Within DFT-r2SCAN, Na2RuTaO6 in P21/c is found to have a calculated density of 6.26 g cm⁻³, an E$_{hull}$ (compound itself excluded from the hull) of 17 meV per atom and a cohesive energy (E$_{coh}$) of 5.48 eV per atom. Within r2SCAN+rVV10, Br$_{6}$Cs$_{2}$GeMg in P6$_{3}$mc is found to have a calculated density of 4.25 g cm⁻³, an E$_{hull}$ (compound itself excluded from the hull) of 23 meV per atom and a cohesive energy (E$_{coh}$) of 3.18 eV per atom.